Computed values

Crystal & Symmetry & Theory & Remark & Result \\
\hline
Na4SiSe4 & P42/nmc & r2SCAN+rVV10 & - & unit-cell volume (18 atoms) 531.9 Å³ \\
TiAl & P-3m1 & EAM (force field) & doubtful: it relaxed to a cell whose proportions differ from the given one's by over 8% & unit-cell volume 68.11 Å³; number of atoms in the cell 4 \\
zinc-blende lithium fluoride & - & DFT-PBEsol & - & unit-cell volume 80.65 Å³; number of atoms in the cell 8; volume per atom 10.08 Å³ \\
NdPbGe & Cmcm, No. 63 & DFT (r2SCAN) & - & unit-cell volume (Z = 4) 323.4 Å³ \\
Al2AsP & C222 & PET-OMat-S (machine-learned potential) & - & unit-cell volume (24 atoms) 531.4 Å³ \\
CsFe2F5 & C2/c, No. 15 & PBE+U & - & unit-cell volume 561.0 Å³; number of atoms in the cell 32 \\
Rb2VNF5 & I4/mmm, No. 139 & r2SCAN+U & - & unit-cell volume (Z = 4) 697.7 Å³; volume per atom 19.38 Å³ \\
Sc4AsP2Bi & P2/m, No. 10 & SCAN+rVV10 & - & unit-cell volume (Z = 1) 166.7 Å³ \\
Ti2NbSb & P4/mmm, No. 123 & DFT (r2SCAN) & - & unit-cell volume 72.48 Å³; number of atoms in the cell 4 \\
ZrTi4N5 & I4/mmm & DFT (LDA) & - & unit-cell volume 194.1 Å³; number of formula units Z 2; volume per atom 9.705 Å³ \\
Tl2Cu3RhF12 & C2/m, No. 12 & DFT (r2SCAN) & - & unit-cell volume (Z = 2) 548.6 Å³ \\
InGa2Te3 & Cm, No. 8 & r2SCAN+rVV10 & - & unit-cell volume (24 atoms) 772.1 Å³; volume per atom 32.17 Å³ \\
C20H28Br2O4 & P21/c & optB88-vdW & - & unit-cell volume (108 atoms) 1027 Å³; volume per atom 9.509 Å³ \\
Ru2Sb3 & R-3c, No. 167 & HSE12 & - & unit-cell volume (hexagonal axes, 30 atoms) 631.7 Å³ \\
GdSn22SbO48 & Cmm2, No. 35 & DFT (r2SCAN) & - & unit-cell volume (144 atoms) 1758 Å³; volume per atom 12.21 Å³ \\
simple cubic antimony & - & LDA+SOC & - & unit-cell volume 28.33 Å³; number of atoms in the cell 1 \\
carobbiite (potassium fluoride) & - & DFT (r2SCAN) & - & unit-cell volume 150.3 Å³; number of formula units Z 4 \\
YNi3 & P3m1 & DFT (r2SCAN) & - & unit-cell volume (Z = 6) 338.6 Å³ \\
Rb4HClBr2 & P2/m & DFT (r2SCAN) & - & unit-cell volume (8 atoms) 296.7 Å³; volume per atom 37.08 Å³ \\
Pd3IrGe4 & C2/m, No. 12 & HSE12s & - & unit-cell volume (16 atoms) 259.9 Å³ \\
germania & I-4, No. 82 & DFT-PBE & - & unit-cell volume 729.0 Å³; number of atoms in the cell 30; volume per atom 24.30 Å³ \\
BaTl2Te4 & Cccm, No. 66 & DFT (r2SCAN) & - & unit-cell volume 1111 Å³; number of formula units Z 4 \\
ScGeTaN4 & P4_1, No. 76 & DFT (r2SCAN) & - & unit-cell volume 324.0 Å³; number of atoms in the cell 28; volume per atom 11.57 Å³ \\
Mg2Hg3Zn2Se7 & R3m, No. 160 & DFT-PBEsol & - & unit-cell volume (hexagonal axes) 1103 Å³; number of formula units Z 3 \\